CaVSeO6 (space group P-31c) was studied in r²SCAN, where its average atomic basin volume of calcium from Bader analysis equals 12.4 Å³, its average atomic basin volume of vanadium from Bader analysis equals 6.8 Å³, its average atomic basin volume of selenium from Bader analysis equals 6.3 Å³ and its average atomic basin volume of oxygen from Bader analysis equals 13.5 Å³.
orthorhombic Rb3Br2Cl (space group Immm) was studied in r2SCAN+rVV10, where its average atomic basin volume of rubidium from Bader analysis equals 29.4 Å³, its average atomic basin volume of bromine from Bader analysis equals 48.1 Å³ and its average atomic basin volume of chlorine from Bader analysis equals 41.4 Å³.